With r2SCAN with HSE06 band edges, we obtain for the point defect V_{Se} in La₂O₂Se in #164 (defect formation energy minimized over growth conditions) a ΔEf(q = +2) with the Fermi energy at the VBM of -4.25 eV, a ΔEf(q = +1) with the Fermi energy at the VBM of -2.48 eV and a ΔEf(q = 0) with the Fermi energy at the VBM of 0.35 eV.

Calculations on the point defect La_{Ca} in CaZr(SO₄)₃ in #161 (defect formation energy minimized over growth conditions) with r2SCAN with HSE06 band edges (remark: further charges may be stable) yield a ΔEf(q = +1) with the Fermi energy at the VBM of -2.74 eV and a ΔEf(q = 0) with the Fermi energy at the VBM of 1.50 eV.

Calculations on interstitial Li in PtF4 in Fdd2 (in the growth that favours it most) with r2SCAN with HSE06 band edges yield a ΔEf(q = +1) with the Fermi energy at the VBM of -1.32 eV and a ΔEf(q = 0) with the Fermi energy at the VBM of 1.00 eV.

With r2SCAN with HSE06 band edges, we obtain for Sb on Sn's site in SnGeO4 in Cmmm (in the growth that favours it most) (remark: further charges may be stable) a ΔEf(q = +1) with the Fermi energy at the VBM of -2.79 eV.

With r2SCAN with HSE06 band edges, we obtain for the point defect O_{P} in ZnSnP₁₄ in #62 (Wyckoff 8d, x = 0.14, y = 0.05, z = 0.12, optimal growth conditions for forming this defect) a ΔEf(q = +1) with the Fermi energy at the VBM of 0.83 eV, a ΔEf(q = 0) with the Fermi energy at the VBM of 2.16 eV and a ΔEf(q = -1) with the Fermi energy at the VBM of 3.21 eV.

With r2SCAN with HSE06 band edges, we obtain for the point defect Cr_{Ti} in Sr₂Ti₃O₈ in #12 (Wyck. 4h, x/a = 0, y/b = 0.27, z/c = 0.5, allowed chemical potentials that minimize the defect's E_f) a ΔEf(q = +2) with the Fermi energy at the VBM of -3.01 eV, a ΔEf(q = +1) with the Fermi energy at the VBM of -1.50 eV, a ΔEf(q = 0) with the Fermi energy at the VBM of 0.49 eV and a ΔEf(q = -1) with the Fermi energy at the VBM of 2.82 eV.

Calculations on the point defect Znᵢ in Bi₆ZnO₇(PO₄)₂ in #5 (defect formation energy minimized over growth conditions) with r2SCAN with HSE06 band edges yield a ΔEf(q = +2) with the Fermi energy at the VBM of -3.28 eV and a ΔEf(q = 0) with the Fermi energy at the VBM of 2.60 eV.

With r2SCAN with HSE06 band edges, we obtain for the point defect Cl_{S} in Y₂S₃ in #62 (4c site (0.27, 0.25, 0.19), most favorable growth conditions for this defect) (remark: Its formation energy is below zero at every Fermi level, so either the crystal takes up this defect in bulk, or a competing phase that would limit it isn't listed) a ΔEf(q = +1) with the Fermi energy at the VBM of -1.71 eV and a ΔEf(q = 0) with the Fermi energy at the VBM of -0.28 eV.